Computed values

Mn3Co4Ge [I4/mmm]
functional: DFT-r2SCAN
magnitude of the Ge quadrupole coupling constant: 2.48 MHz
highest Ge NQR frequency: 0.413 MHz

RbBaFe2Cl8 [C2/m]
functional: r2SCAN+U+rVV10
magnitude of the Ba quadrupole coupling constant: 74.3 MHz
highest Ba NQR frequency: 37.3 MHz
Fe-site V_zz: 11.7 ×10²¹ V/m²
EFG asymmetry (Fe): 0.23

rhombohedral Cr6CaS8 [R-3]
functional: DFT-r2SCAN
magnitude of the Cr quadrupole coupling constant: 7.36 MHz
highest Cr NQR frequency: 4.08 MHz

rhombohedral Al3IrLa2 [R-3m]
functional: DFT-r2SCAN
magnitude of the Al quadrupole coupling constant: 4.23 MHz
highest Al NQR frequency: 1.20 MHz

monoclinic Tl4SClF [P21/m]
functional: r2SCAN+rVV10
magnitude of the Cl quadrupole coupling constant: 3.96 MHz
highest Cl NQR frequency: 1.99 MHz
F-site V_zz: -1.43 ×10²¹ V/m²
EFG asymmetry (F): 0.53

tetragonal BiYCaSrO6 [P-4n2]
functional: DFT-r2SCAN
magnitude of the Bi quadrupole coupling constant: 3.78 MHz
highest Bi NQR frequency: 0.631 MHz

BaMgAlSi2 [I-4m2]
functional: DFT-r2SCAN
magnitude of the Mg quadrupole coupling constant: 1.79 MHz
highest Mg NQR frequency: 0.538 MHz
Al-site V_zz: 0.09 ×10²¹ V/m²
EFG asymmetry (Al): 0.00
magnitude of the Al quadrupole coupling constant: 0.318 MHz
highest Al NQR frequency: 0.095 MHz

rhombohedral RhTi3Zr2 [R-3m]
functional: DFT-r2SCAN
magnitude of the Ti quadrupole coupling constant: 10.6 MHz
highest Ti NQR frequency: 2.09 MHz
Rh-site V_zz: 12.7 ×10²¹ V/m²
EFG asymmetry (Rh): 0.00

monoclinic VHg3S2F6 [C2/m]
functional: r2SCAN+U+rVV10
magnitude of the S quadrupole coupling constant: 12.3 MHz
highest S NQR frequency: 6.19 MHz

SrPd [P63/mmc]
functional: DFT-r2SCAN
magnitude of the Pd quadrupole coupling constant: 216 MHz
highest Pd NQR frequency: 64.8 MHz

monoclinic Nb2GaTe4 [C2/m]
functional: r2SCAN+rVV10
magnitude of the Nb quadrupole coupling constant: 27.8 MHz
highest Nb NQR frequency: 4.47 MHz

monoclinic MoLaO4F [P21/c]
functional: DFT-r2SCAN
magnitude of the Mo quadrupole coupling constant: 2.29 MHz
highest Mo NQR frequency: 0.610 MHz
F-site V_zz: 1.69 ×10²¹ V/m²
EFG asymmetry (F): 0.91

orthorhombic Ni2LaCaGe4 [Amm2]
functional: DFT-r2SCAN
magnitude of the La quadrupole coupling constant: 23.3 MHz
highest La NQR frequency: 4.52 MHz

monoclinic Au2BaGeSe2S2 [C2]
functional: r2SCAN+rVV10
magnitude of the Ge quadrupole coupling constant: 5.60 MHz
highest Ge NQR frequency: 0.910 MHz
Se-site V_zz: -29.2 ×10²¹ V/m²
EFG asymmetry (Se): 0.81
S-site V_zz: -12.3 ×10²¹ V/m²
EFG asymmetry (S): 0.93

LaAl3H12 [R-3m]
functional: DFT-r2SCAN
magnitude of the Al quadrupole coupling constant: 20.4 MHz
highest Al NQR frequency: 6.08 MHz

rhombohedral Ga3Y8Se4S [R-3m]
functional: DFT-r2SCAN
magnitude of the S quadrupole coupling constant: 4.27 MHz
highest S NQR frequency: 2.13 MHz